Calculated properties

HSE06 gives AcFeTeO₆ (P-31c, No. 163) a sizes of the largest moments within atomic spheres (Fe) of 4.06 μB.